First-principles data

potassium thallium zinc fluoride KTlZnF6 (P-31c) | r²SCAN | energy above hull 37 meV/atom | cohesive energy 3.52 eV/atom | density 4.60 g/cm³ | formation energy with spin-orbit coupling -2.429 eV/atom
scandium vanadium oxide ScV3O9 (C2/c) | r²SCAN | energy above hull 0.0 meV/atom | cohesive energy 6.14 eV/atom | density 2.66 g/cm³
huntite-type B4Ga3O12Pr | r²SCAN (remark: 4f levels left out) | energy above hull 7 meV/atom | density 4.93 g/cm³
rubidium mercury manganese chloride RbHg2MnCl8 (P-1) | r²SCAN+U+rVV10 | energy above hull 45 meV/atom | density 4.40 g/cm³ | formation energy with spin-orbit coupling -1.168 eV/atom
C11H7N (P21) | r²SCAN+rVV10 | energy above hull 208 meV/atom | cohesive energy 5.51 eV/atom | density 1.37 g/cm³
C2H6O2N4 (P2_1/c) | r²SCAN+rVV10 | energy above hull 226 meV/atom | cohesive energy 4.23 eV/atom | density 1.80 g/cm³
actinium copper iridium oxide Ac2CuIrO8 (P-1) | r²SCAN | energy above hull 105 meV/atom | cohesive energy 5.30 eV/atom | density 7.23 g/cm³ | formation energy with spin-orbit coupling -1.906 eV/atom
sodium thallium radium oxide NaTlRaO3 (C2/c) | r²SCAN | energy above hull 0.0 meV/atom | cohesive energy 3.87 eV/atom | density 8.18 g/cm³ | formation energy with spin-orbit coupling -1.668 eV/atom
BaCl2O6Se2Zn2 (R-3m) | r²SCAN | energy above hull 0.0 meV/atom | cohesive energy 3.89 eV/atom | density 4.55 g/cm³
aluminum selenide (Imm2) | r²SCAN+rVV10 | energy above hull 9 meV/atom | cohesive energy 4.11 eV/atom | density 3.90 g/cm³; vs measured: Al2Se3 (phase not stated): cohesive energy = 3.93 eV per atom (heats of formation); Al2Se3 (α): density = 3.91 g/cm³
gadolinium pyrosilicate (P2_1/c) | r²SCAN | energy above hull 12 meV/atom | cohesive energy 6.82 eV/atom | density 6.14 g/cm³; vs measured: Gd2Si2O7 (phase not stated): density = 5.34 g/cm³
thallium copper fluoride Tl2CuF8 (C2/m) | r²SCAN+U | energy above hull 19 meV/atom | density 7.17 g/cm³ | formation energy with spin-orbit coupling -1.938 eV/atom
NiPtHfO6 (P42nm) | r²SCAN+U | energy above hull 128 meV/atom | density 8.68 g/cm³ | formation energy with spin-orbit coupling -1.707 eV/atom
ordered MgTe0.75S0.25 (Pmm2) | r²SCAN+rVV10 | energy above hull 44 meV/atom | cohesive energy 3.38 eV/atom | density 3.51 g/cm³ | formation energy with spin-orbit coupling -1.146 eV/atom
IMoSe (F-43m) | r²SCAN | energy above hull 19 meV/atom | cohesive energy 3.73 eV/atom | density 6.70 g/cm³ | formation energy with spin-orbit coupling -0.582 eV/atom
calcium niobium vanadium oxide Ca2NbVO6 (P-1) | r²SCAN+U | energy above hull 17 meV/atom | density 4.54 g/cm³
CaCO3·6H2O (C2/c) | r²SCAN+rVV10 | energy above hull 0.0 meV/atom | cohesive energy 4.14 eV/atom | density 1.93 g/cm³; vs measured: density = 1.831 g/cm³ (ikaite, X-ray density from cell)
BiCa2Na3Sb2Yb (Amm2) | r²SCAN+rVV10 | energy above hull 28 meV/atom | cohesive energy 2.91 eV/atom | density 4.99 g/cm³ | formation energy with spin-orbit coupling -0.870 eV/atom
calcium cobalt oxide CaCoO3 (P2_1/m) | r²SCAN+U | energy above hull 100 meV/atom | density 4.90 g/cm³
magnesium rhodium plutonium oxide MgRhPuO6 (P-31c) | r²SCAN+U | energy above hull 137 meV/atom | density 7.42 g/cm³
Pr2Mn3Sb4S12 (P-1) | r²SCAN (remark: 4f levels left out) | energy above hull 9 meV/atom | density 4.62 g/cm³ | net moment without 4f moments 0.00 μB per formula unit | formation energy with spin-orbit coupling -1.019 eV/atom
FeO6PoY (P-31c) | r²SCAN+U | energy above hull 56 meV/atom | density 6.32 g/cm³ | formation energy with spin-orbit coupling -1.858 eV/atom
YAgMgTe3 (P21/m) | r²SCAN+rVV10 | energy above hull 47 meV/atom | cohesive energy 3.83 eV/atom | density 6.16 g/cm³ | formation energy with spin-orbit coupling -1.010 eV/atom
ordered Ba0.125Ca0.875 (Immm) | r²SCAN | energy above hull 26 meV/atom | cohesive energy 2.05 eV/atom | density 1.87 g/cm³
potassium strontium iodide K2Sr3I8 (C2/m) | r²SCAN+rVV10 | energy above hull 41 meV/atom | cohesive energy 3.32 eV/atom | density 3.57 g/cm³ | formation energy with spin-orbit coupling -1.822 eV/atom
platinum silicide PtSi64 (P-43m) | r²SCAN | energy above hull 43 meV/atom | cohesive energy 4.66 eV/atom | density 2.55 g/cm³ | formation energy with spin-orbit coupling 0.023 eV/atom | cohesive energy with spin-orbit coupling 4.63 eV/atom
Am2RbS8Sb (Cm) | r²SCAN+rVV10 (remark: One compound that might be among its lowest competing phases, Am6Sb6S17 (structure by analogy, space group P2_12_12_1, with 116 atoms in its primitive cell), went uncalculated, so the energy above the hull may be too low) | energy above hull 58 meV/atom
cesium yttrium manganese sulfide CsYMnS3 (Cmcm) | r²SCAN+rVV10 | energy above hull 0.0 meV/atom | cohesive energy 4.81 eV/atom | density 3.79 g/cm³
Ba-Sr-Rh-In compound BaSrRhIn (R3m) | r²SCAN+rVV10 | energy above hull 91 meV/atom | cohesive energy 3.52 eV/atom | density 4.82 g/cm³
Tl3Ho2ScSe6 (C2/m) | r²SCAN+rVV10 (remark: 4f levels left out) | energy above hull 4 meV/atom | density 7.41 g/cm³ | formation energy with spin-orbit coupling -1.519 eV/atom
Cs2AgCl3 (Pnma) | r²SCAN+rVV10 | energy above hull 6 meV/atom | cohesive energy 3.23 eV/atom | density 3.94 g/cm³
lead zirconium fluoride Pb2ZrF8 (Pnma) | r²SCAN | energy above hull 4 meV/atom | cohesive energy 4.94 eV/atom | density 7.16 g/cm³ | formation energy with spin-orbit coupling -3.194 eV/atom